First-principles data

Zr₄Ni₃Pd in Pmm2 / r2SCAN / states at the Fermi level per eV per atom of its element (Zr 4d) 0.62 / states at the Fermi level per eV per atom of its element (Ni 3d) 0.21 / states at the Fermi level per eV per atom of its element (Pd 4d) 0.092
Rb₂Cu₂CrTe₄ in C2/m / r2SCAN+rVV10 / states at the Fermi level per eV per atom of its element (Cu 3d) 0.26 / states at the Fermi level per eV per atom of its element (Cr 3d) 0.073 / states at the Fermi level per eV per atom of its element (Te 5s) 0.004 / states at the Fermi level per eV per atom of its element (Te 5p) 0.44
Sc2Mg2Tc in I4/mmm / r2SCAN / states at the Fermi level per eV per atom of its element (Sc 3d) 0.58 / states at the Fermi level per eV per atom of its element (Tc 4d) 0.98
Sr₂Pd₁₂Sb₇ in P3̄ / r2SCAN / states at the Fermi level per eV per atom of its element (Sr 4d) 0.45 / states at the Fermi level per eV per atom of its element (Pd 4d) 0.33 / states at the Fermi level per eV per atom of its element (Sb 5s) 0.045 / states at the Fermi level per eV per atom of its element (Sb 5p) 0.57
Ca₃ScIn₁₂ in P4/mmm / r2SCAN / states at the Fermi level per eV per atom of its element (Ca 3d) 0.34 / states at the Fermi level per eV per atom of its element (Sc 3d) 0.77 / states at the Fermi level per eV per atom of its element (In 5s) 0.10 / states at the Fermi level per eV per atom of its element (In 5p) 0.28
CaGaSn in P3m1 / r2SCAN / states at the Fermi level per eV per atom of its element (Ca 3d) 0.39 / states at the Fermi level per eV per atom of its element (Ga 4s) 0.042 / states at the Fermi level per eV per atom of its element (Ga 4p) 0.25 / states at the Fermi level per eV per atom of its element (Sn 5s) 0.014 / states at the Fermi level per eV per atom of its element (Sn 5p) 0.26
V2MoCr2 in R-3m / r2SCAN / states at the Fermi level per eV per atom of its element (V 3d) 0.61 / states at the Fermi level per eV per atom of its element (Mo 4d) 0.27 / states at the Fermi level per eV per atom of its element (Cr 3d) 0.41
Mo₃PtB₃ in Cmcm / r2SCAN / states at the Fermi level per eV per atom of its element (Mo 4d) 0.66 / states at the Fermi level per eV per atom of its element (Pt 5d) 0.23 / states at the Fermi level per eV per atom of its element (B 2p) 0.077
SrY₃Se₄ in Cmmm / r2SCAN+rVV10 / states at the Fermi level per eV per atom of its element (Sr 4d) 0.31 / states at the Fermi level per eV per atom of its element (Y 4d) 0.88 / states at the Fermi level per eV per atom of its element (Se 4p) 0.068
Ca₂RhO₄ in I4₁/acd / r2SCAN / states at the Fermi level per eV per atom of its element (Ca 3d) 0.031 / states at the Fermi level per eV per atom of its element (Rh 4d) 1.59 / states at the Fermi level per eV per atom of its element (O 2p) 0.29
La₂IrZn₃ in Cm / r2SCAN / states at the Fermi level per eV per atom of its element (La 5d) 0.86 / states at the Fermi level per eV per atom of its element (La 4f) 0.10 / states at the Fermi level per eV per atom of its element (Ir 5d) 0.36 / states at the Fermi level per eV per atom of its element (Zn 3d) 0.009
Ti8PdSi2Bi4 in I-42m / r2SCAN / states at the Fermi level per eV per atom of its element (Ti 3d) 1.15 / states at the Fermi level per eV per atom of its element (Pd 4d) 0.28 / states at the Fermi level per eV per atom of its element (Si 3p) 0.043 / states at the Fermi level per eV per atom of its element (Bi 6s) 0.008 / states at the Fermi level per eV per atom of its element (Bi 6p) 0.21
Y4Sb3Se in Cmmm / r2SCAN+rVV10 / states at the Fermi level per eV per atom of its element (Y 4d) 0.38 / states at the Fermi level per eV per atom of its element (Sb 5s) 0.002 / states at the Fermi level per eV per atom of its element (Sb 5p) 0.071 / states at the Fermi level per eV per atom of its element (Se 4p) 0.045
Nb₂VZn in P4/mmm / r2SCAN / states at the Fermi level per eV per atom of its element (Nb 4d) 0.89 / states at the Fermi level per eV per atom of its element (V 3d) 0.96 / states at the Fermi level per eV per atom of its element (Zn 3d) 0.019
Mg₅AgGa₆ in Immm / r2SCAN / states at the Fermi level per eV per atom of its element (Ag 4d) 0.065 / states at the Fermi level per eV per atom of its element (Ga 4s) 0.091 / states at the Fermi level per eV per atom of its element (Ga 4p) 0.40
Ga₃Sn₅ in P4/mmm / r2SCAN / states at the Fermi level per eV per atom of its element (Ga 4s) 0.12 / states at the Fermi level per eV per atom of its element (Ga 4p) 0.35 / states at the Fermi level per eV per atom of its element (Sn 5s) 0.091 / states at the Fermi level per eV per atom of its element (Sn 5p) 0.43
Sr₃Rh₄Pb₁₃ in Pm3̄n / r2SCAN / states at the Fermi level per eV per atom of its element (Sr 4d) 0.29 / states at the Fermi level per eV per atom of its element (Rh 4d) 0.52 / states at the Fermi level per eV per atom of its element (Pb 6s) 0.075 / states at the Fermi level per eV per atom of its element (Pb 6p) 0.38
EuY₃S₆ in P2₁/m / r2SCAN / states at the Fermi level per eV per atom of its element (Eu 5d) 0.054 / states at the Fermi level per eV per atom of its element (Eu 4f) 3.19 / states at the Fermi level per eV per atom of its element (Y 4d) 0.037 / states at the Fermi level per eV per atom of its element (S 3p) 0.32
Ba₅SrAg₃ in C2/m / r2SCAN / states at the Fermi level per eV per atom of its element (Ba 5d) 1.20 / states at the Fermi level per eV per atom of its element (Sr 4d) 0.80 / states at the Fermi level per eV per atom of its element (Ag 4d) 0.033
Cs₂Rb₄Au₂O in I4/mmm / r2SCAN / states at the Fermi level per eV per atom of its element (Au 5d) 0.008 / states at the Fermi level per eV per atom of its element (O 2p) 0.19
Sr3Ag2Sb4 in C2/m / r2SCAN+rVV10 / states at the Fermi level per eV per atom of its element (Sr 4d) 0.032 / states at the Fermi level per eV per atom of its element (Ag 4d) 0.014 / states at the Fermi level per eV per atom of its element (Sb 5s) 0.005 / states at the Fermi level per eV per atom of its element (Sb 5p) 0.087
Y₃Cu₄Sn₄ in Immm / r2SCAN / states at the Fermi level per eV per atom of its element (Y 4d) 0.34 / states at the Fermi level per eV per atom of its element (Cu 3d) 0.062 / states at the Fermi level per eV per atom of its element (Sn 5s) 0.010 / states at the Fermi level per eV per atom of its element (Sn 5p) 0.16
Sr₂PdPt in Fm3̄m / r2SCAN / states at the Fermi level per eV per atom of its element (Sr 4d) 0.097 / states at the Fermi level per eV per atom of its element (Pd 4d) 0.018 / states at the Fermi level per eV per atom of its element (Pt 5d) 0.087
Cr₂AlB₂ in P4/mbm / r2SCAN / states at the Fermi level per eV per atom of its element (Cr 3d) 0.95 / states at the Fermi level per eV per atom of its element (Al 3p) 0.066 / states at the Fermi level per eV per atom of its element (B 2p) 0.046